DFT results

According to LDA, LuScTa$_2$O$_8$ [P2, #3] has a formation energy from the elements of -3.57 eV/atom.
At the r2SCAN+U level, RbMgTiF6 [Imma] shows a spontaneous magnetization of 0.084 T.
At the r2SCAN+rVV10 level, amorphous Hf$_{0.37}$La$_{0.31}$Al$_{0.25}$Zr$_{0.07}$O$_x$N$_y$ (N/(N+O) = 0.22) (remark: a learned potential made the glass) shows a volumetric mass density of 6.86 g/cc.
At the r²SCAN level, Ca$_2$PdSi$_3$ [Fmmm, #69] shows a C$_{11}$ of 188 GPa, a C$_{12}$ of 33.9 GPa, a C$_{13}$ of 66.6 GPa, a C$_{22}$ of 90.3 GPa, a C$_{23}$ of 34.0 GPa and a C$_{33}$ of 189 GPa.
According to MACE-MPA-0 (machine-learned potential), Ag$_2$SrCdCl$_6$ [R3, #146] has a lowest q = 0 optical phonon frequency ν$_{opt}$ (minus sign if imaginary) of 34.86 cm-1.
At the r2SCAN with HSE06 band edges level, MoNi$_3$ on ZnO(0001) (remark: this method failed its lab check) shows an E$_c$ − E$_F$ at the interface of 0.12 eV and an E$_F$ − E$_v$ at the interface of 2.37 eV.
At the r2SCAN+rVV10 level, CaAg$_2$GeSe$_4$ [I222, #23] (remark: has imaginary modes; may be too low, without LO-TO splitting) shows a max. phonon frequency of 291 cm-1.
At the r²SCAN level, Zn$_2$SnGeAs$_4$ [I-4, #82] shows an isochoric specific heat capacity (298 K) of 0.301 J g⁻¹ K⁻¹.